DFT results

crystal & space group & method & result \\
\hline
Li3Fe3O8 & C2/m & r²SCAN+U shifted to the HSE06 gap & static index of refraction (electronic only) 2.60; ε∞ 6.74; RI at 589 nm 3.18; Δn (long-wavelength limit) 0.476; optical birefringence at 589 nm 0.772; energy at which direct absorption first reaches 1 per micrometre 2.10 eV \\
M'-GdTaO4 & - & r²SCAN shifted to the HSE06 gap & static index of refraction (electronic only) 2.05; ε∞ 4.21; RI at 589 nm 2.09; Δn (long-wavelength limit) 0.112; optical birefringence at 589 nm 0.121; Abbe value 44 \\
BaBiBSe4 & C2/m & r²SCAN+rVV10 shifted to the HSE06 gap & static index of refraction (electronic only) 2.75; ε∞ 7.54; RI at 589 nm 3.15; Δn (long-wavelength limit) 0.508; optical birefringence at 589 nm 0.926; energy at which direct absorption first reaches 1 per micrometre 2.39 eV \\
Na2Li2CoTeO6 & C2 & r²SCAN+U shifted to the HSE06 gap & static index of refraction (electronic only) 1.79; ε∞ 3.20; RI at 589 nm 1.82; Δn (long-wavelength limit) 0.058; optical birefringence at 589 nm 0.065; Abbe value 40 \\
NaFe(PO4)F & C2/c & r²SCAN+U shifted to the HSE06 gap & static index of refraction (electronic only) 1.73; ε∞ 2.99; RI at 589 nm 1.78; Δn (long-wavelength limit) 0.086; optical birefringence at 589 nm 0.114; Abbe value 21 \\
Li4BiSc3S8 & R-3m & r²SCAN shifted to the HSE06 gap & static index of refraction (electronic only) 2.57; ε∞ 6.61; RI at 589 nm 2.76; Δn (long-wavelength limit) 0.181; optical birefringence at 589 nm 0.252; energy at which direct absorption first reaches 1 per micrometre 3.02 eV \\
Cs2RbSn2Br7 & I4/mmm & r²SCAN+rVV10 shifted to the HSE06 gap & static index of refraction (electronic only) 2.22; ε∞ 4.94; RI at 589 nm 2.46; Δn (long-wavelength limit) 0.259; optical birefringence at 589 nm 0.236; energy at which direct absorption first reaches 1 per micrometre 1.34 eV \\
KIBrF & R3m & r²SCAN+rVV10 shifted to the HSE06 gap & static index of refraction (electronic only) 1.77; ε∞ 3.15; RI at 589 nm 1.83; Δn (long-wavelength limit) 0.533; optical birefringence at 589 nm 0.607; energy at which direct absorption first reaches 1 per micrometre 3.50 eV \\
Cs2Li2SiSe4 & P-1 & r²SCAN+rVV10 shifted to the HSE06 gap & static index of refraction (electronic only) 2.06; ε∞ 4.23; RI at 589 nm 2.14; Δn (long-wavelength limit) 0.034; optical birefringence at 589 nm 0.042; Abbe value 17 \\
Cs2LaBiSe4 & P2/m & r²SCAN shifted to the HSE06 gap + spin-orbit coupling & static index of refraction (electronic only) 2.63; ε∞ 6.91; RI at 589 nm 3.18; Δn (long-wavelength limit) 0.226; optical birefringence at 589 nm 0.567; energy at which direct absorption first reaches 1 per micrometre 2.11 eV \\
C18H16ClN2OP & P-1 & r²SCAN+rVV10 shifted to the HSE06 gap & static index of refraction (electronic only) 1.79; ε∞ 3.19; RI at 589 nm 1.84; Δn (long-wavelength limit) 0.302; optical birefringence at 589 nm 0.343; Abbe value 20 \\
Ag3MoCl7 & Cm & r²SCAN+U+rVV10 shifted to the HSE06 gap & static index of refraction (electronic only) 2.32; ε∞ 5.37; RI at 589 nm 1.55; Δn (long-wavelength limit) 0.316; optical birefringence at 589 nm 0.748; energy at which direct absorption first reaches 1 per micrometre 1.20 eV \\
Ca2CeF8 & C2/m & r²SCAN shifted to the HSE06 gap & static index of refraction (electronic only) 1.64; ε∞ 2.70; RI at 589 nm 1.67; Δn (long-wavelength limit) 0.068; optical birefringence at 589 nm 0.077; Abbe value 30 \\
GaHTe & Cm & r²SCAN+rVV10 shifted to the HSE06 gap & static index of refraction (electronic only) 2.61; ε∞ 6.81; RI at 589 nm 2.89; Δn (long-wavelength limit) 0.257; optical birefringence at 589 nm 0.317; energy at which direct absorption first reaches 1 per micrometre 2.88 eV \\
NaB6C6N12H30I & R-3 & r²SCAN+rVV10 shifted to the HSE06 gap & static index of refraction (electronic only) 1.63; ε∞ 2.64; RI at 589 nm 1.65; Δn (long-wavelength limit) 0.148; optical birefringence at 589 nm 0.158; Abbe value 42 \\
NaCuF4 & Cmc21 & r²SCAN shifted to the HSE06 gap & static index of refraction (electronic only) 1.74; ε∞ 3.04; RI at 589 nm 1.84; Δn (long-wavelength limit) 0.134; optical birefringence at 589 nm 0.183; Abbe value 9.9 \\
La2Tc2O7 & Fd-3m & r²SCAN shifted to the HSE06 gap & static index of refraction (electronic only) 2.32; ε∞ 5.36; RI at 589 nm 2.43; Abbe value 12; energy at which direct absorption first reaches 1 per micrometre 3.00 eV; computed absorption onset relative to the band gap 0.23 eV \\
Cs2PdTeO6 & P-3m1 & r²SCAN shifted to the HSE06 gap & static index of refraction (electronic only) 1.94; ε∞ 3.76; RI at 589 nm 2.01; Δn (long-wavelength limit) 0.349; optical birefringence at 589 nm 0.421; Abbe value 16 \\
SrCu2SiSe4 & I222 & r²SCAN shifted to the HSE06 gap & static index of refraction (electronic only) 2.57; ε∞ 6.60; RI at 589 nm 2.79; Δn (long-wavelength limit) 0.128; optical birefringence at 589 nm 0.195; energy at which direct absorption first reaches 1 per micrometre 2.32 eV \\
Rb2AlH2F3 & Cmmm & r²SCAN shifted to the HSE06 gap & static index of refraction (electronic only) 1.45; ε∞ 2.11; RI at 589 nm 1.46; Δn (long-wavelength limit) 0.014; optical birefringence at 589 nm 0.017; Abbe value 55 \\
Ba4Np3S10 & I4/mmm & r²SCAN+rVV10 shifted to the HSE06 gap & static index of refraction (electronic only) 2.42; ε∞ 5.85; RI at 589 nm 2.64; Δn (long-wavelength limit) 0.025; optical birefringence at 589 nm 0.023; energy at which direct absorption first reaches 1 per micrometre 2.56 eV \\
MgNiCo5O12 & P1 & r²SCAN+U+rVV10 shifted to the HSE06 gap & static index of refraction (electronic only) 2.68; ε∞ 7.20; RI at 589 nm 3.03; Δn (long-wavelength limit) 0.552; optical birefringence at 589 nm 0.739; energy at which direct absorption first reaches 1 per micrometre 2.49 eV \\
NaY(BH4)4 & C222_1 & r²SCAN shifted to the HSE06 gap & static index of refraction (electronic only) 1.55; ε∞ 2.41; RI at 589 nm 1.57; Δn (long-wavelength limit) 0.002; optical birefringence at 589 nm 0.002; Abbe value 42 \\
Mn2SiSe4 & Pnma & r²SCAN shifted to the HSE06 gap & static index of refraction (electronic only) 2.60; ε∞ 6.78; RI at 589 nm 2.82; Δn (long-wavelength limit) 0.110; optical birefringence at 589 nm 0.133; energy at which direct absorption first reaches 1 per micrometre 2.56 eV \\
C12H10B2N2O2 & P2_1/c & r²SCAN+rVV10 shifted to the HSE06 gap & static index of refraction (electronic only) 1.84; ε∞ 3.39; RI at 589 nm 1.91; Δn (long-wavelength limit) 0.251; optical birefringence at 589 nm 0.296; Abbe value 16 \\
NH5VSe2O7 & P2_1/m & r²SCAN+U shifted to the HSE06 gap & static index of refraction (electronic only) 1.85; ε∞ 3.42; RI at 589 nm 1.88; Δn (long-wavelength limit) 0.122; optical birefringence at 589 nm 0.133; Abbe value 37 \\
CsTlPbF4 & I4mm & r²SCAN shifted to the HSE06 gap + spin-orbit coupling & static index of refraction (electronic only) 1.75; ε∞ 3.07; RI at 589 nm 1.80; Δn (long-wavelength limit) 0.022; optical birefringence at 589 nm 0.019; Abbe value 20 \\
Sm2GeB2O8 & Pbcn & r²SCAN shifted to the HSE06 gap & static index of refraction (electronic only) 1.83; ε∞ 3.36; RI at 589 nm 1.85; Δn (long-wavelength limit) 0.043; optical birefringence at 589 nm 0.045; Abbe value 62 \\
K4OF2 & Pbam & r²SCAN shifted to the HSE06 gap & static index of refraction (electronic only) 1.53; ε∞ 2.34; RI at 589 nm 1.56; Δn (long-wavelength limit) 0.022; optical birefringence at 589 nm 0.029; Abbe value 21 \\
Li4CuAl3O8 & R-3m & r²SCAN shifted to the HSE06 gap & static index of refraction (electronic only) 1.94; ε∞ 3.75; RI at 589 nm 2.06; Δn (long-wavelength limit) 0.224; optical birefringence at 589 nm 0.336; Abbe value 7.5 \\
LiCa2PuS4 & P2/m & r²SCAN shifted to the HSE06 gap & static index of refraction (electronic only) 2.31; ε∞ 5.33; RI at 589 nm 2.44; Δn (long-wavelength limit) 0.142; optical birefringence at 589 nm 0.147; energy at which direct absorption first reaches 1 per micrometre 1.71 eV \\
Cs2CaCdI6 & P-3m1 & r²SCAN+rVV10 shifted to the HSE06 gap & static index of refraction (electronic only) 1.95; ε∞ 3.81; RI at 589 nm 2.02; Δn (long-wavelength limit) 0.017; optical birefringence at 589 nm 0.029; Abbe value 19 \\